With DFT-r2SCAN, we obtain for Hf2Ni3PdAl2 [No. 115] an orbital-resolved DOS at E_F for Hf 5d (eV⁻¹ per Hf atom) of 0.77, an orbital-resolved DOS at E_F for Ni 3d (eV⁻¹ per Ni atom) of 0.72, an orbital-resolved DOS at E_F for Pd 4d (eV⁻¹ per Pd atom) of 0.31 and an orbital-resolved DOS at E_F for Al 3p (eV⁻¹ per Al atom) of 0.38.
With DFT-r2SCAN, we obtain for PtAgZn6 [No. 187] an orbital-resolved DOS at E_F for Pt 5d (eV⁻¹ per Pt atom) of 0.24, an orbital-resolved DOS at E_F for Ag 4d (eV⁻¹ per Ag atom) of 0.040 and an orbital-resolved DOS at E_F for Zn 3d (eV⁻¹ per Zn atom) of 0.007.
Calculations on Ag6InO8(NO3) [No. 42] with DFT-r2SCAN yield an orbital-resolved DOS at E_F for Ag 4d (eV⁻¹ per Ag atom) of 0.45, an orbital-resolved DOS at E_F for In 5s (eV⁻¹ per In atom) of 0.00, an orbital-resolved DOS at E_F for In 5p (eV⁻¹ per In atom) of 0.066, an orbital-resolved DOS at E_F for N 2p (eV⁻¹ per N atom) of 0.007 and an orbital-resolved DOS at E_F for O 2p (eV⁻¹ per O atom) of 0.32.
With r2SCAN+rVV10, we obtain for Ag3IrBr8 [No. 166] an orbital-resolved DOS at E_F for Ag 4d (eV⁻¹ per Ag atom) of 0.77, an orbital-resolved DOS at E_F for Ir 5d (eV⁻¹ per Ir atom) of 1.35 and an orbital-resolved DOS at E_F for Br 4p (eV⁻¹ per Br atom) of 0.80.